DFT results

Compound & Symmetry & Method & Result \\
\hline
TlBa2PbO6 & C2/m & DFT-r2SCAN & unit-cell volume (Z = 2) 316.8 Å³ \\
LiLa3Se4 & Pm-3m & DFT-PBEsol & cell volume V (Z = 1) 212.6 Å³ \\
RbTl2RhBr6 & P2_1/c & r2SCAN+rVV10 & volume of the unit cell (Z = 2) 637.2 Å³; volume per atom 31.86 Å³ \\
UCoP2 & P4/nmm & DFT-r2SCAN & unit cell volume (8 atoms) 128.7 Å³ \\
TiAl2Si & I-4m2 & MACE-MPA-0 (machine-learned potential) & volume of the unit cell (Z = 2) 118.6 Å³ \\
scheelite-type BaWO4 & I4_1/a & DFT-HSE06 & unit-cell volume 407.0 Å³; number of formula units Z 4 \\
Mn3(BO3)2 & Pnnm & DFT-r2SCAN & cell volume V 227.7 Å³; number of formula units Z 2; volume per atom 10.35 Å³ \\
LiFeNbO4 & Imma & revPBE & unit cell volume 333.8 Å³; number of formula units Z 4 \\